Compound; Space group; Theory; L* (CIELAB colour); a* coordinate in CIELAB color space; CIELAB b* (+ yellow, − blue); Chroma (C*ab)
ordered MgIn₀.₅Al₀.₅; P4/mmm; r2SCAN meta-GGA; 94; -1; -1; 1